First-principles data

## W$_2$Ru [Cmmm]
PBEsol results
unit-cell volume (12 atoms): 180.9 Å³
volume per atom: 15.07 Å³

## HFeO$_2$ [C2/c]
PBEsol results
cell volume (Z = 4): 136.9 Å³

## La$_2$SnTe$_3$ [P4$_2$/nmc]
HSEsol results
volume of the conventional unit cell: 368.4 Å³
number of atoms in the cell: 12

## Pd$_2$AuGa$_4$ [C2/m]
r2SCAN results
unit cell volume: 241.8 Å³
number of atoms in the cell: 14

## PbBiO(AsO$_4$) [P$\bar{1}$]
r2SCAN results
conventional cell volume: 258.6 Å³
number of atoms in the cell: 16

## GeS [P3m1]
LDA results
remark: doubtful: it relaxed to a cell whose proportions differ from the given one's by over 8%
conventional cell volume (2 atoms): 41.97 Å³
volume per atom: 20.99 Å³

## BiInO$_2$ [P6$_3$/mmc]
r2SCAN results
conventional cell volume (8 atoms): 134.1 Å³
volume per atom: 16.76 Å³

## Hf$_2$InN [P6$_3$/mmc]
r2SCAN results
cell volume V: 133.8 Å³
number of formula units Z: 2
volume per atom: 16.73 Å³

## Ba2InV3O11 [P21/c]
HSE06 results
unit cell volume (68 atoms): 1044 Å³
volume per atom: 15.36 Å³

## Ag$_3$PSe$_4$ [P$\bar{4}$3m]
r2SCAN results
volume of the unit cell: 202.1 Å³
number of atoms in the cell: 8

## Na$_3$AuPo$_2$ [R$\bar{3}$c]
r2SCAN+rVV10 results
conventional cell volume (hexagonal axes): 1167 Å³
number of formula units Z: 6

## CsCl-type YAu
MACE-MPA-0 (a learned potential that was trained on PBE), at its own relaxed structure and not DFT's results
cell volume V (2 atoms): 46.98 Å³

## Zr2Se3 [R3m]
r2SCAN+D4 results
volume of the unit cell (hexagonal axes, Z = 3): 352.7 Å³

## Ca$_3$SiSe$_5$ [P$\bar{1}$]
r2SCAN results
unit-cell volume (36 atoms): 1022 Å³

## Mn$_3$Al [Fm$\bar{3}$m]
PBEsol results
remark: not the ground state
cell volume (16 atoms): 177.6 Å³
volume per atom: 11.10 Å³

## SrCaCuO2I2 [P4nc]
optB88-vdW results
cell volume (70 atoms): 1655 Å³